DFT results

At the r2SCAN+SOC level, tetragonal InVBr2F (space group P4/mmm, #123) shows a m_orb(V) for M ∥ c of -0.015 μB and a m_orb(V) for M ∥ a of -0.023 μB.
According to r2SCAN+SOC, monoclinic NiPd3Zn (space group C2/m, #12) has a Ni orbital moment for magnetization along the b axis of 0.071 μB.
According to r2SCAN+SOC, trigonal FrV(SO4)2 (space group P-3, #147) has a m_orb(V) for M ∥ c of -0.029 μB and a m_orb(V) for M ∥ a of -0.036 μB.
According to r2SCAN+SOC, monoclinic V2Cr2C3 (space group C2/m, #12) has a Cr orbital moment for magnetization along the b axis of -0.005 μB.
At the r2SCAN+SOC level, rhombohedral Na4Sc3CrO8 (space group R-3m, #166) shows a m_orb(Cr) for M ∥ a of -0.024 μB.
According to r2SCAN+SOC, hexagonal Sc2MnRu3 (space group P63/mmc, #194) has a m_orb(Sc) for M ∥ a of 0.001 μB.
According to r2SCAN+SOC, CoRh3Ir4 (space group C2/m) has a Co orbital moment for magnetization along the b axis of 0.073 μB.
According to r2SCAN+SOC, rhombohedral Ba2NiPd (space group R3m, #160) has a Pd orbital moment for magnetization along [110] of 0.004 μB.
At the r2SCAN+SOC level, rhombohedral Y3Ni8Pd (space group R3m, #160) shows a m_orb(Pd) for M ∥ c of 0.004 μB and a m_orb(Pd) for M ∥ a of 0.005 μB.